TiMoS₃Se in P3m1, trigonal by GFN1-xTB (tight binding) (remark: doubtful: it relaxed to a cell whose proportions differ from the given one's by over 8%) => volume of the conventional unit cell (Z = 1) 108.6 Å³
WRu₅ in P-62m, hexagonal by HISS => unit-cell volume 80.76 Å³, number of formula units Z 1, volume per atom 13.46 Å³
Nb₃WAl₂ in P4/mmm, tetragonal by r2SCAN-L => conventional cell volume 100.6 Å³, number of formula units Z 1
Na2YSbO4 in P2/m by DFT-r2SCAN => unit-cell volume (8 atoms) 111.8 Å³
BaScCuTe₃ in Cmcm, orthorhombic by PET-MAD-S 1.6 (machine-learned potential) => cell volume 707.1 Å³, number of atoms in the cell 24
Pb₂HgF₆ in P-62m, hexagonal by DFT-r2SCAN => unit-cell volume (Z = 1) 129.8 Å³, volume per atom 14.42 Å³
Nb₃V₂W₃ in Cmmm, orthorhombic by HISS => unit cell volume (16 atoms) 253.9 Å³, volume per atom 15.87 Å³
SiGe in P6₃/mmc, hexagonal by DFT-PBEsol => unit cell volume (4 atoms) 70.94 Å³